Computed values

Crystal  Space group  Theory  Result
Sc2Ni6Ga  C2/m  r2SCAN  C46 -5.4 GPa
PdTi$_4$  I4/mmm, no. 139  r2SCAN  plasma frequency 2.91 eV; r.m.s. Fermi speed 2.50 ×10⁵ m/s; interconnect figure of merit ρλ 15.6 ×10⁻¹⁶ Ω m²; lowest free-carrier plasma energy 2.62 eV; largest principal value of ω$_p$ 3.04 eV; product of resistivity and electron mean free path along the most favourable axis 14.2 ×10⁻¹⁶ Ω m²